Computed values

LaCaCsCl6 (space group P312); vdW-DF3-opt1; volume of the conventional unit cell 316.7 Å³; number of formula units Z 1
Ga2Sc5As2 (space group Cmce); r²SCAN; volume of the unit cell (36 atoms) 720.4 Å³
BeMg15O16 (space group R3m); r2SCAN0; conventional cell volume (hexagonal axes, Z = 3) 861.1 Å³
LiAgTe (space group Pnma); r2SCAN+SOC; cell volume V 282.6 Å³; number of formula units Z 4